First-principles data

nickel chromium telluride (Ni2CrTe3) (P2_1/m) | r²SCAN+rVV10 | unit cell volume (12 atoms): 264.5 Å³ | volume per atom: 22.04 Å³
TaNbAl10 intermetallic (P312) | r2SCAN | unit cell volume: 191.3 Å³ | number of formula units Z: 1 | volume per atom: 15.94 Å³
CdTe (cadmium telluride) | BLYP | unit cell volume (Z = 4): 301.7 Å³ | volume per atom: 37.71 Å³
indium telluride (In5Te) (P-1) | r²SCAN+rVV10 | unit cell volume (6 atoms): 165.4 Å³
MgCd2STe2 (Imm2) | PET-OMat-S (machine-learned potential) | unit cell volume (12 atoms): 380.3 Å³
TiN (titanium nitride) | r2SCAN | unit cell volume (8 atoms): 76.24 Å³ | volume per atom: 9.530 Å³
tin copper germanide (SnCuGe) (F-43m) | PBEsol | unit cell volume: 231.1 Å³ | number of formula units Z: 4
cotunnite-type strontium chloride (Pnma) | r²SCAN+rVV10 | unit cell volume (12 atoms): 303.5 Å³ | volume per atom: 25.29 Å³
LiNpSb2O8 (Cmmm) | r2SCAN | unit cell volume: 301.2 Å³ | number of formula units Z: 2 | volume per atom: 12.55 Å³
Pb2SeTe (Imma) | GFN1-xTB (tight binding) | unit cell volume (32 atoms): 899.6 Å³ | volume per atom: 28.11 Å³
SrTeO4 (Pbcn) | HSE06 | unit cell volume: 369.8 Å³ | number of atoms in the cell: 24
C24H32Br2N4O6 (P-1) | r²SCAN+rVV10 | unit cell volume: 622.9 Å³ | number of formula units Z: 1